Calculated properties

1. Al$_{3}$Ni$_{2}$ in No. 71, biaxial ε$_{∥}$ = -1%, (100) plane: PBEsol volume 12.9 Å^3/atom
2. amorphous hafnium yttrium silicon oxide (Hf$_{0.48}$Y$_{0.33}$Si$_{0.19}$O$_{1.835}$): r2SCAN+rVV10 (remark: a learned potential made the glass; this method failed its lab check; its conductivities tend to be low) Allen–Feldman κ at 100 K 0.397 W/(m·K), Allen–Feldman κ at 150 K 0.538 W/(m·K), Allen–Feldman κ at 200 K 0.640 W/(m·K), Allen–Feldman κ at 250 K 0.711 W/(m·K), Allen–Feldman κ at 400 K 0.825 W/(m·K), Allen–Feldman κ at 500 K 0.861 W/(m·K)